According to r²SCAN+D3(BJ), tetragonal lithium uranate (I4/mmm, No. 139) has a volume of the conventional unit cell (Z = 2) of 192.6 Å³ and a volume per atom of 13.76 Å³. According to r²SCAN+rVV10, rhombohedral Rb₂Pt₃O₈ (R-3m, No. 166) has a volume of the conventional unit cell (hexagonal axes) of 617.8 Å³ and a number of atoms in the cell of 39.